DFT results

* NiAs-type RhTe: DFT-r2SCAN crystal density 9.58 g cm⁻³, cohesive energy (E_coh) 4.20 eV per atom, DOS at E_F 0.58 per eV per atom